First-principles data

When the V₃GaC₂ (101̄0) surface in P6₃/mmc (terminated by 0.5 Ga (out of VGa), with V (out of VC), C (out of VC), VGa₀.₅ (out of VGa) and VC beneath) is calculated with r2SCAN meta-GGA, the workfunction is 4.25 eV.
When the (10-11) surface of Pt2Ag in P-3m1 (13.6 Å film) is calculated with rMS-RPBEl, the workfunction is 4.99 eV.
When the LiCu₄ (310) surface in I4/m is calculated with r2SCAN meta-GGA, the workfunction is 3.96 eV.
We ran r2SCAN meta-GGA on the (211) surface of Cu5Sc5O13 in P1 (ending in O over O and 3 O) and found that its workfunction is 5.25 eV.
When the Nb₇P₄ (001) surface in C2/m (terminated by a half-occupied layer of Nb, with Nb and Nb beneath) is calculated with r2SCAN meta-GGA, the workfunction is 3.34 eV.
We ran r2SCAN meta-GGA on the MoAl₅ (101̄0) surface in P321 (Mo₃Al₁₇-terminated, with Mo₄Al₁₆ beneath) and found that its workfunction is 4.03 eV.
When the Sc₃PdPt₂In₃ (112̄1) surface in P6̄2m (terminated by 2 Pt, with 2 Sc beneath) is calculated with r2SCAN meta-GGA, the workfunction is 3.97 eV.
We ran r2SCAN meta-GGA on the TaNb₂B₂ (100) surface in P4/mbm and found that its workfunction is 3.87 eV.
We ran r2SCAN meta-GGA on the Ba₂Mg₁₇ (101̄1) surface in R3̄m (Mg-terminated, with BaMg₂ beneath) and found that its workfunction is 3.29 eV.
When an atomically thin sheet of Fe₂Ga₂S₅ in P6₃/mmc (2 monolayers) is calculated with r2SCAN meta-GGA (remark: not the ground state), the workfunction is 4.19 eV.
We ran r2SCAN meta-GGA on the Mg₃Ta₂Al₁₈ (111) surface in Fd3̄m (terminated by 6 Al, with 3 Al beneath) and found that its workfunction is 4.17 eV.
When the Sc₆IrCo₅ (010) surface in Cmmm (thickness t = 13.1 Å) is calculated with r2SCAN meta-GGA, the workfunction is 4.03 eV.